{"formula": "Sr₂Rh₃AuBi₄", "sg": "No. 115", "xc": "r²SCAN+rVV10", "volume-normalised absorption cross-section of a small spherical particle in water over 400–700 nm [μm²/μm³]": 25, "volume-normalised absorption cross-section of a small spherical particle in water over 700–1350 nm [μm²/μm³]": 7.2}
{"formula": "CsGa₇", "sg": "No. 166", "xc": "r2SCAN", "volume-normalised absorption cross-section of a small spherical particle in water over 400–700 nm [μm²/μm³]": 8.2, "volume-normalised absorption cross-section of a small spherical particle in water over 700–1350 nm [μm²/μm³]": 2.2}
{"formula": "ZrTaC₂", "sg": "No. 166", "xc": "r2SCAN", "volume-normalised absorption cross-section of a small spherical particle in water over 400–700 nm [μm²/μm³]": 15, "volume-normalised absorption cross-section of a small spherical particle in water over 700–1350 nm [μm²/μm³]": 12}
{"formula": "Ba₂Ga₃Al₅", "sg": "No. 72", "xc": "r2SCAN", "volume-normalised absorption cross-section of a small spherical particle in water over 400–700 nm [μm²/μm³]": 10, "volume-normalised absorption cross-section of a small spherical particle in water over 700–1350 nm [μm²/μm³]": 4.4}
{"formula": "NaRh2GeAs", "sg": "I4mm", "xc": "r2SCAN", "volume-normalised absorption cross-section of a small spherical particle in water over 400–700 nm [μm²/μm³]": 18, "volume-normalised absorption cross-section of a small spherical particle in water over 700–1350 nm [μm²/μm³]": 6.9}
{"formula": "Sr4Pd3In", "sg": "Pmm2", "xc": "r2SCAN", "volume-normalised absorption cross-section of a small spherical particle in water over 400–700 nm [μm²/μm³]": 29, "volume-normalised absorption cross-section of a small spherical particle in water over 700–1350 nm [μm²/μm³]": 8.4}
{"formula": "Sr₂Ca₃Pt₂", "sg": "No. 12", "xc": "r2SCAN", "volume-normalised absorption cross-section of a small spherical particle in water over 400–700 nm [μm²/μm³]": 39, "volume-normalised absorption cross-section of a small spherical particle in water over 700–1350 nm [μm²/μm³]": 6.9}
{"formula": "ScZrAu", "sg": "No. 62", "xc": "r2SCAN", "volume-normalised absorption cross-section of a small spherical particle in water over 400–700 nm [μm²/μm³]": 15, "volume-normalised absorption cross-section of a small spherical particle in water over 700–1350 nm [μm²/μm³]": 4.8}
{"formula": "BaGaSn₃", "sg": "No. 107", "xc": "r2SCAN", "volume-normalised absorption cross-section of a small spherical particle in water over 400–700 nm [μm²/μm³]": 11, "volume-normalised absorption cross-section of a small spherical particle in water over 700–1350 nm [μm²/μm³]": 4.0}
{"formula": "CoIrSn₄", "sg": "No. 123", "xc": "r2SCAN", "volume-normalised absorption cross-section of a small spherical particle in water over 400–700 nm [μm²/μm³]": 16, "volume-normalised absorption cross-section of a small spherical particle in water over 700–1350 nm [μm²/μm³]": 7.2}
{"formula": "Ti₅Ni₆Zn", "sg": "No. 71", "xc": "r2SCAN", "volume-normalised absorption cross-section of a small spherical particle in water over 400–700 nm [μm²/μm³]": 10, "volume-normalised absorption cross-section of a small spherical particle in water over 700–1350 nm [μm²/μm³]": 7.2}
{"formula": "Ca₃Tl₂Pb", "sg": "No. 65", "xc": "r2SCAN", "volume-normalised absorption cross-section of a small spherical particle in water over 400–700 nm [μm²/μm³]": 33, "volume-normalised absorption cross-section of a small spherical particle in water over 700–1350 nm [μm²/μm³]": 3.2}
{"formula": "Pt2RhGa", "sg": "P4/mmm", "xc": "r2SCAN", "volume-normalised absorption cross-section of a small spherical particle in water over 400–700 nm [μm²/μm³]": 11, "volume-normalised absorption cross-section of a small spherical particle in water over 700–1350 nm [μm²/μm³]": 4.5}
{"formula": "SrMg₂Au₂Zn₂", "sg": "No. 166", "xc": "r2SCAN", "volume-normalised absorption cross-section of a small spherical particle in water over 400–700 nm [μm²/μm³]": 29, "volume-normalised absorption cross-section of a small spherical particle in water over 700–1350 nm [μm²/μm³]": 3.9}
{"formula": "Sc2AgAl3", "sg": "P-6m2", "xc": "r2SCAN", "volume-normalised absorption cross-section of a small spherical particle in water over 400–700 nm [μm²/μm³]": 19, "volume-normalised absorption cross-section of a small spherical particle in water over 700–1350 nm [μm²/μm³]": 6.1}
{"formula": "SrCu₂Sb₂", "sg": "No. 139", "xc": "r2SCAN", "volume-normalised absorption cross-section of a small spherical particle in water over 400–700 nm [μm²/μm³]": 13, "volume-normalised absorption cross-section of a small spherical particle in water over 700–1350 nm [μm²/μm³]": 5.8}
{"formula": "LaYPdPt", "sg": "No. 38", "xc": "r2SCAN", "volume-normalised absorption cross-section of a small spherical particle in water over 400–700 nm [μm²/μm³]": 17, "volume-normalised absorption cross-section of a small spherical particle in water over 700–1350 nm [μm²/μm³]": 8.8}
{"formula": "Y2ZrRh3", "sg": "P-3m1", "xc": "r2SCAN", "volume-normalised absorption cross-section of a small spherical particle in water over 400–700 nm [μm²/μm³]": 18, "volume-normalised absorption cross-section of a small spherical particle in water over 700–1350 nm [μm²/μm³]": 7.1}
{"formula": "La2Rh4InGe3", "sg": "P-4m2", "xc": "r2SCAN", "volume-normalised absorption cross-section of a small spherical particle in water over 400–700 nm [μm²/μm³]": 18, "volume-normalised absorption cross-section of a small spherical particle in water over 700–1350 nm [μm²/μm³]": 6.3}
{"formula": "Sr₂Cu₃Ge", "sg": "No. 69", "xc": "r2SCAN", "volume-normalised absorption cross-section of a small spherical particle in water over 400–700 nm [μm²/μm³]": 31, "volume-normalised absorption cross-section of a small spherical particle in water over 700–1350 nm [μm²/μm³]": 4.5}
{"formula": "Ca3Mg7Zn4", "sg": "C2/m", "xc": "r2SCAN", "volume-normalised absorption cross-section of a small spherical particle in water over 400–700 nm [μm²/μm³]": 20, "volume-normalised absorption cross-section of a small spherical particle in water over 700–1350 nm [μm²/μm³]": 2.5}
{"formula": "CeRu₂Si₂", "sg": "No. 139", "xc": "r2SCAN", "volume-normalised absorption cross-section of a small spherical particle in water over 400–700 nm [μm²/μm³]": 16, "volume-normalised absorption cross-section of a small spherical particle in water over 700–1350 nm [μm²/μm³]": 5.9}
{"formula": "Ca2Pd6Ge", "sg": "P-3m1", "xc": "r2SCAN", "volume-normalised absorption cross-section of a small spherical particle in water over 400–700 nm [μm²/μm³]": 19, "volume-normalised absorption cross-section of a small spherical particle in water over 700–1350 nm [μm²/μm³]": 6.6}
{"formula": "LaYPt₁₀", "sg": "No. 47", "xc": "r2SCAN", "volume-normalised absorption cross-section of a small spherical particle in water over 400–700 nm [μm²/μm³]": 14, "volume-normalised absorption cross-section of a small spherical particle in water over 700–1350 nm [μm²/μm³]": 4.0}